Simulation summary

At the r2SCAN meta-GGA level, Ca3Lu2Si3O12 (Ia-3d) shows a total spin moment per formula unit of 0.00 μB.
According to DFT (PBEsol), Ti₃Ir (Fm3̄m, #225) (remark: not the ground state) has a total spin moment of 0.56 μB per formula unit.
At the r²SCAN+U level, CrSiO₂ (P2/c, #13) shows a net moment per formula unit of 0.00 μB.
At the DFT (PBE) level, Ba₃Cu₂Au₂ (Imm2, #44) shows a net moment of 0.00 μB/formula unit.
According to DFT-LDA, Mg₂Fe₃In (R3̄m, #166) (remark: another spin order may be lower) has a total spin moment of 5.94 μB per formula unit.
According to r2SCAN meta-GGA, Nb₆Cu₇ (R3̄m, #166) has a total magnetic moment of 2.21 μB per formula unit.
At the r2SCAN meta-GGA level, Cr₆AlSn (R3̄, #148) shows a net moment of 0.00 μB/formula unit.
At the r²SCAN+rVV10 level, RbAgRhCl₆ (P312, #149) shows a total spin moment per formula unit of 1.00 μB.
According to r2SCAN meta-GGA, LiPaO3 (Pnma) has a net moment per formula unit of 0.00 μB.
According to rVV10, rock-salt plutonium monoselenide (remark: another spin order may be lower) has a total spin moment of 5.80 μB/formula unit.
At the optB86b-vdW level, SnI₂ (tin(II) iodide) (Cmc2₁, #36) shows a total magnetic moment of 0.00 μB/formula unit.
According to r2SCAN meta-GGA, Mn₂₂NiC₆ (Fm3̄m, #225) has a net moment per formula unit of 0.00 μB.